| crystal | symmetry | measured | method | remark | result |
|---|---|---|---|---|---|
| Rb₃Sm₂HoTe₆ | No. 12 | - | r²SCAN+rVV10 | 4f levels left out | energy above the convex hull 1 meV per atom; crystal density 5.51 g/cm^3 |
| TlGeBrF2 | P21/m | - | r²SCAN+rVV10 | - | energy above the convex hull 63 meV per atom; atomisation energy per atom 3.62 eV/atom; crystal density 5.60 g/cm^3; formation energy per atom including spin-orbit coupling -1.642 eV/atom |
| TiFe4Si3 | P4/mmm | - | r2SCAN | - | energy above the convex hull 0.0 meV per atom; atomisation energy per atom 5.08 eV/atom; crystal density 6.90 g/cm^3 |
| K₂Sc₂PaSe₆ | No. 12 | - | r²SCAN+rVV10 | - | energy above the convex hull 7 meV per atom; atomisation energy per atom 4.85 eV/atom; crystal density 4.52 g/cm^3; formation energy per atom including spin-orbit coupling -1.814 eV/atom |
| BaNiUSe3 | Cmcm | - | r²SCAN+rVV10 | - | energy above the convex hull 35 meV per atom; atomisation energy per atom 5.11 eV/atom; crystal density 7.39 g/cm^3; formation energy per atom including spin-orbit coupling -1.567 eV/atom |
| Ag2V2O7 | Fdd2 | - | r2SCAN | - | energy above the convex hull 63 meV per atom; atomisation energy per atom 4.80 eV/atom; crystal density 4.52 g/cm^3 |
| MgTi₂O₄ | No. 1 | MgTi2O4 (spinel, Fd-3m): density 4.05 g/cm³ (pycnometry) | r²SCAN+U | - | energy above the convex hull 13 meV per atom; crystal density 3.90 g/cm^3 |
| KCa2AcSe4 | P2/m | - | r²SCAN+rVV10 | - | energy above the convex hull 55 meV per atom; atomisation energy per atom 4.66 eV/atom; crystal density 4.72 g/cm^3; formation energy per atom including spin-orbit coupling -2.159 eV/atom |
| Ca₂PoI₂ | No. 164 | - | r²SCAN+rVV10 | - | energy above the convex hull 5 meV per atom; atomisation energy per atom 3.71 eV/atom; crystal density 4.73 g/cm^3; formation energy per atom including spin-orbit coupling -1.700 eV/atom |
| Rb₂HgUCl₆ | No. 11 | - | r²SCAN+rVV10 | - | energy above the convex hull 78 meV per atom; atomisation energy per atom 3.64 eV/atom; crystal density 4.03 g/cm^3; formation energy per atom including spin-orbit coupling -2.000 eV/atom |
| ZnV₄S₈ | No. 216 | - | r2SCAN | - | energy above the convex hull 0.0 meV per atom; atomisation energy per atom 4.51 eV/atom; crystal density 3.75 g/cm^3 |
| SrBiF₅ | No. 15 | - | r2SCAN | - | energy above the convex hull 21 meV per atom; atomisation energy per atom 4.51 eV/atom; crystal density 6.44 g/cm^3; formation energy per atom including spin-orbit coupling -3.215 eV/atom |
| RaVOF₄ | No. 43 | - | r²SCAN+U | - | energy above the convex hull 0.0 meV per atom; crystal density 5.82 g/cm^3; formation energy per atom including spin-orbit coupling -3.467 eV/atom |
| Nb₄OTe₉I₄ | No. 15 | - | r²SCAN+rVV10 | - | energy above the convex hull 11 meV per atom; atomisation energy per atom 3.90 eV/atom; crystal density 5.78 g/cm^3; formation energy per atom including spin-orbit coupling -0.655 eV/atom |
| Rb2AgRhBr6 | P-3m1 | - | r²SCAN+rVV10 | - | energy above the convex hull 19 meV per atom; atomisation energy per atom 3.07 eV/atom; crystal density 4.67 g/cm^3 |
| C₂H₄Ba₂F₂O₆S₂ | No. 14 | - | r²SCAN+rVV10 | - | energy above the convex hull 105 meV per atom; atomisation energy per atom 4.81 eV/atom; crystal density 3.60 g/cm^3 |